Formula; Symmetry; System; Method; Remark; Result
GaAlBr4; Pnna; -; r2SCAN+rVV10; -; "DOS effective mass md* of the conduction band 2.0 m0; effective conduction band density of states (300 K) 6.9e+19 cm⁻³; splitting between the lowest and second-lowest conduction bands 0.00 eV; effective mass of holes 3.5 m0; hole DOS mass mdh 6.3 m0; valence-band effective DOS at room temperature 4e+20 cm⁻³"
FeIr4B2; P-3m1; -; DFT-r2SCAN; -; atomic volume 12.0 Å^3/atom
Tl3OAt; P6_3/mmc; -; r2SCAN+rVV10; -; "closest Tl–O contact distance 2.55 angstrom; closest Tl–At contact distance 3.63 angstrom"
Ca3Ga2Si4; C2/m; -; DFT-r2SCAN; -; incompressibility 61 GPa
Mg5SnO4(BO3)2; C2/m; -; DFT-r2SCAN; -; formation energy per atom -2.76 eV atom⁻¹
YCuSnSe3; Cmcm; -; DFT-r2SCAN; -; "yttrium electric field gradient (Vzz) -0.91 ×10²¹ V/m²; asymmetry parameter of the electric field gradient at Y 0.98; copper electric field gradient (Vzz) 1.09 ×10²¹ V/m²; asymmetry parameter of the electric field gradient at Cu 0.14; magnitude of the Cu quadrupole coupling constant 5.77 MHz; highest nuclear quadrupole resonance frequency of copper 2.90 MHz"
NbSnS2Se2; P-6m2; pressurized to 0.5 GPa; r2SCAN+D3(BJ); without LO-TO splitting; highest phonon wavenumber at q = 0 (without LO–TO splitting) 371 1/cm
Ir2In2Ga; Immm; -; DFT-r2SCAN; -; "mean Bader atomic volume of iridium 21.4 Å^3; mean Bader atomic volume of indium 16.9 Å^3; mean Bader atomic volume of gallium 12.8 Å^3"
ScIn2S4Br; C2/m; using the ScBi2S4Br cell parameters; PET-MAD-S 1.6 (machine-learned potential); -; softest optical mode frequency at q = 0 (negative if unstable) -112.1 1/cm
Ca6Zn5Al; Cmmm; -; DFT-r2SCAN; -; "reflectivity at 450 nm 60 %; reflectivity at 550 nm 56 %; reflectivity at 633 nm 45 %; reflectivity at 650 nm 45 %"
Mn4HgO5; I4/m; -; SevenNet-0 (machine-learned potential); -; incompressibility 125 GPa
HgAl4Sb4Te; R3m; -; DFT-PBEsol; -; atomic volume 30.2 Å^3/atom
Rb2Ag2ZrSe2S2; C2; -; r2SCAN+rVV10; -; "number of electrons in occupied 4p states per Rb atom 6.0; band center ε_4p − E_VBM of occupied Rb states -10.85 eV; number of electrons in occupied 4d states per Ag atom 9.8; band center ε_4d − E_VBM of occupied Ag states -3.50 eV; number of electrons in occupied 4d states per Zr atom 2.9; number of electrons in occupied 4p states per Se atom 4.8"
Au4Ag3; Immm; -; DFT-PBEsol; -; softest optical mode frequency at q = 0 (negative if unstable) 36.32 1/cm
DyHI2; R3m; -; r2SCAN+rVV10; -; "effective hole mass parallel to the ab plane 1.3 m0; mh* along c 0.77 m0"
Ca2RhSi; R3m; -; r2SCAN+rVV10; -; "reflectivity at 450 nm 47 %; reflectivity at 550 nm 55 %; reflectivity at 633 nm 66 %; reflectivity at 650 nm 64 %"